According to r2SCAN, MnSc2S4 (Fd-3m) (at 300 K) has a lattice thermal conductivity of 9.0 W/m-K, a lattice thermal conductivity κ_pure of isotopically pure material of 9.0 W/m-K, a lattice thermal conductivity at a crystallite size of 100 nm of 4.4 W/m-K, a lattice thermal diffusivity of 5.1 mm²/s, an isochoric heat capacity Cv of 1.76 MJ/(m³ K) and a heat-capacity-weighted anharmonic phonon linewidth as a percentage of frequency of 1.3.
At the r2SCAN level, Sc4As2PS (P2/m) shows a volume per atom of 19 Å³ per atom.
At the r2SCAN level, strontium tetraborate (Pmn21) (at 600 K) shows a heat-carrier mean free path (median) of 9.5 nm, a median group velocity of heat-carrying phonons of 3.7 km/s and a median lifetime of heat-carrying phonons of 2.9 ps.
At the Eliashberg theory (on r2SCAN's linear response, with PBEsol's spin-orbit correction) level, TaV2C (I4/mmm) (spin-orbit: if heavy) shows an isotropic Migdal–Eliashberg critical temperature of 0.2 K, a T_c (anisotropic Eliashberg, r2SCAN, any SOC correction included) of 0.3 K, a dimensionless e-ph coupling constant of 0.36, an α²F-weighted log-average phonon energy from r2SCAN, including any correction for SOC of 25.7 meV, a linear specific heat coefficient γ_el (r2SCAN, incl. any SOC correction) of 7.66 mJ/(mol K²) and a defect-free London length λ_L calculated with r2SCAN, including the spin-orbit correction if any of 54 nm.
At the r2SCAN level, Rb3AuH4 (Pmmn) shows a rigidity modulus of 8.4 GPa, an elastic modulus (E) of 21.9 GPa, a lateral contraction ratio ν of 0.30, a mass per unit volume of 4.51 g cm⁻³, a bulk modulus of 17.9 GPa and an A^U of 2.7.
At the r2SCAN + spin-orbit coupling level, holes in CuIn3P2Te2 (P-4m2) (remark: The undoped crystal's own electrons and holes change the coefficient by 10 μV/K or more up to 10¹⁹ per cm³ at 600 K and up to 10¹⁹ at 900 K, and the second set's often at heavier doping and lower temperature too. Those values, of which some even have their sign reversed, hang on the gap, and on giving electrons and holes the same relaxation time. r2SCAN usually makes a gap too narrow. HSE06 gives these bands a gap of 0.66 eV) shows a peak τ-scaled power factor σS²/τ at 300 K of 8.4 ×10¹⁰ W/(m K² s), a peak τ-scaled power factor σS²/τ at 600 K of 26 ×10¹⁰ W/(m K² s) and a peak τ-scaled power factor σS²/τ at 900 K of 43 ×10¹⁰ W/(m K² s).
At the r2SCAN+rVV10 level, Gd2GeAt2 (P-3m1) shows a Curie–Weiss temperature of -72 K.
According to r2SCAN+rVV10, RbSrBrCl2 (P4/mbm) has an energy above hull (E_hull) of 55 meV atom⁻¹, a cohesive energy E_c of 3.88 eV/atom and a mass per unit volume of 3.11 g cm⁻³.
According to r2SCAN, Cu2MgSiSe3S (Cm) has a stiffness coefficient c44 of 37.4 GPa, a stiffness coefficient c55 of 38.5 GPa, a stiffness coefficient c66 of 17.5 GPa, a stiffness coefficient c15 of -0.4 GPa, a stiffness coefficient c25 of -0.5 GPa and a stiffness coefficient c35 of -0.9 GPa.
At the PBEsol level, face-centered cubic gold shows a λ_e-ph of 0.167 and an electron mean free path λ (300 K) of 36.37 nm. Experimentally, Au (Fm-3m) has an electron–phonon coupling constant of 0.13 (femtosecond pump-probe reflectivity).
According to r2SCAN, magnesium thiochromite (Fd-3m) (at 300 K) has a wavenumber below which vibrational modes carry 50% of the heat current of 66 cm⁻¹ and a wavenumber below which vibrational modes carry 90% of the heat current of 164 cm⁻¹.
According to PBEsol + spin-orbit coupling, LaNiZnSn2 (P4/nmm) has a plasma energy ħω_p along a of 4.5 eV and a plasma frequency ω_p along c of 2.7 eV.
According to r2SCAN, Fe2Ir (Cmcm) has a formation energy per atom of -0.2 eV/atom.
According to r2SCAN+rVV10, P63/mcm Ti5Si3(10-10) on Cmc21 BaZnF4(010) (remark: this method failed a lab check: work of separation) has a work of separation of 1.31 J/m^2.
According to r2SCAN, Cs3SmF6 (C2/m) has an electron effective mass for density of states calculations of 0.50 m₀, an electron effective density of states (Nc) at 300 K of 9e+18 cm⁻³, an energy separation between the two lowest conduction bands of 1.43 eV, a hole mass of 6.0 m₀, a density-of-states mass m_d* for holes of 18 m₀ and a VB effective density of states at 300 K of 1.9e+21 cm⁻³.
At the r2SCAN + spin-orbit coupling level, NiPd6Sn (P4/mmm) shows an orbital contribution to the Ni magnetic moment with spins oriented along the c axis of 0.091 Bohr magnetons and a μ_orb of Ni (spins ∥ b) of 0.088 Bohr magnetons.
According to r2SCAN, the (102) surface of ZnIn2GeP4 (I-42m) has a VBM depth below vacuum of 5.4 eV.
At the r2SCAN level, ScIn5 (Cmmm) shows an average volume of scandium atoms by Bader partitioning of 13.6 Å3 and an average volume of indium atoms by Bader partitioning of 26.0 Å3.
According to r2SCAN, NaAsS2 (Cc) has an electron effective mass m* of 0.57 m₀.
At the r2SCAN+rVV10 level, Rb2MgNpS4 (P2/m) shows a Np–S nearest-neighbor distance of 2.66 angstrom, a Mg–S nearest-neighbor distance of 2.68 angstrom and a Rb–S nearest-neighbor distance of 3.27 angstrom.
According to r2SCAN+rVV10, CsPaCl6 (F-43m) has a Pa–Cl nearest-neighbor distance of 2.55 angstrom and a Cs–Cl nearest-neighbor distance of 3.68 angstrom.
According to r2SCAN, hR24-tungsten triboride has a C_abs/V of a small sphere in water (400–700 nm) of 7.1 μm²/μm³ and a C_abs/V of a small sphere in water (700–1350 nm) of 5.9 μm²/μm³.
At the r2SCAN+rVV10 level, RbTe3 (C2/m) shows an energy above hull (E_hull) of 84 meV atom⁻¹, a cohesive energy E_c of 2.56 eV/atom, a mass per unit volume of 4.93 g cm⁻³ and a spin-orbit-corrected formation energy per atom of -0.477 eV/atom.
At the r2SCAN level, Mn2Fe2NiIrAl2 (P-4m2) shows an electronic density of states at the Fermi level N(E_F) of 0.60 per eV per atom.